First-principles data

We ran Boltzmann equation in r²SCAN+U on Li2BaMnV2O8 [P-3] and found that its κC/(κP + κC) at T = 300 K (r2SCAN+U phonon BTE) is 10.62 % and its average frequency-normalised phonon broadening at 300 K from r2SCAN+U Boltzmann transport calculations is 2.27 %.
We ran Boltzmann equation in r²SCAN+U on Sr6YMn(BO3)6 [P-1] and found that its κC/(κP + κC) at T = 300 K (r2SCAN+U phonon BTE) is 20.43 % and its average frequency-normalised phonon broadening at 300 K from r2SCAN+U Boltzmann transport calculations is 2.67 %.